r²SCAN predicts that orthorhombic SrCaPd (space group Pnma) has a hull distance of 83 meV/atom, a cohesive energy of 3.08 eV atom⁻¹, a N(E$_{F}$) of 0.57 per eV per atom, a band-structure Sommerfeld coefficient γ$_{band}$ of 4.02 mJ/(mol K²) and a density ρ of 4.25 g/cc. r²SCAN predicts that orthorhombic MnCmSe$_{3}$ (space group Cmcm) has a hull distance of 39 meV/atom, a cohesive energy of 4.31 eV atom⁻¹, a N(E$_{F}$) of 0.27 per eV per atom, a band-structure Sommerfeld coefficient γ$_{band}$ of 0.77 ×10⁻⁴ k_B/K per atom, a density ρ of 7.91 g/cc and a total magnetization of 11 μB per formula unit. r²SCAN gives rhombohedral Y$_{4}$PdAg$_{2}$Al (space group R-3m) a hull distance of 12 meV/atom, a cohesive energy of 4.24 eV atom⁻¹, a N(E$_{F}$) of 0.65 per eV per atom, a band-structure Sommerfeld coefficient γ$_{band}$ of 12.16 mJ/(mol K²) and a density ρ of 6.30 g/cc. r²SCAN+rVV10 predicts that orthorhombic ordered YSb$_{0.75}$P$_{0.25}$ (space group Cmmm) has a hull distance of 45 meV/atom, a cohesive energy of 5.14 eV atom⁻¹, a N(E$_{F}$) of 0.12 per eV per atom, a band-structure Sommerfeld coefficient γ$_{band}$ of 0.56 mJ/(mol K²), a density ρ of 5.62 g/cc and an energy of formation including the spin-orbit interaction of -1.482 eV atom⁻¹. r²SCAN+rVV10 gives orthorhombic Y$_{7}$BiP$_{5}$ (space group Cmcm) a hull distance of 0.0 meV/atom, a cohesive energy of 5.56 eV atom⁻¹, a N(E$_{F}$) of 0.29 per eV per atom, a band-structure Sommerfeld coefficient γ$_{band}$ of 9.0 mJ/(mol K²), a density ρ of 5.12 g/cc and an energy of formation including the spin-orbit interaction of -1.659 eV atom⁻¹. r²SCAN gives monoclinic Cu$_{4}$Zn$_{2}$Ga$_{3}$ (space group C2/m) a hull distance of 120 meV/atom, a cohesive energy of 3.01 eV atom⁻¹, a N(E$_{F}$) of 0.27 per eV per atom, a band-structure Sommerfeld coefficient γ$_{band}$ of 5.67 mJ/(mol K²) and a density ρ of 7.68 g/cc. r²SCAN gives monoclinic CaMg$_{3}$Ga (space group P2$_{1}$/m) a hull distance of 29 meV/atom, a cohesive energy of 2.22 eV atom⁻¹, a N(E$_{F}$) of 0.43 per eV per atom, a band-structure Sommerfeld coefficient γ$_{band}$ of 5.05 mJ/(mol K²) and a density ρ of 2.46 g/cc. r²SCAN gives Ni3AuP8 (space group R-3) a hull distance of 52 meV/atom, a cohesive energy of 4.02 eV atom⁻¹, a N(E$_{F}$) of 0.30 per eV per atom, a band-structure Sommerfeld coefficient γ$_{band}$ of 8.4 mJ/(mol K²), a density ρ of 5.99 g/cc and an energy of formation including the spin-orbit interaction of -0.321 eV atom⁻¹.